Compound; Symmetry; Theory; Result
Y2PdTe3; Pnma; r2SCAN+rVV10; electron effective mass 0.64 mₑ
TiVMo2O6; R3; mBEEF; near-Fermi-level density of states (DOS, window half-width ≈ 0.2 eV) 0.526 states/eV per atom